Computed values

Task: estimate the r²SCAN+rVV10 with HSE06 band edges result for interstitial H (H<sub>i</sub>) in perchloronaphthalene [P2<sub>1</sub>/c] (atomic chemical potentials pinned by the products of host decomposition).
Answer: E<sub>form</sub> (E<sub>F</sub> at midgap) 1.01 eV